Simulation summary

monoclinic HfAs8O18 [C2/c, no. 15], Cl replacing O (ClO), crystallographic site 8f, atomic coordinates (0.2, 0.44, 0.56) | HSE06 | charge-state transition level (+/-) referenced to the VBM: 2.45 eV | charge-state transition level (+/-) under the CBM: 2.69 eV
cubic ZnCuPd2 [Fm-3m, no. 225] | r2SCAN | interband ε_2 at 0.5 eV: 17 | interband ε_2 at 0.75 eV: 23 | interband ε_2 at 1 eV: 28 | interband ε_2 at 1.25 eV: 30 | interband ε_2 at 1.5 eV: 24 | interband ε_2 at 2 eV: 17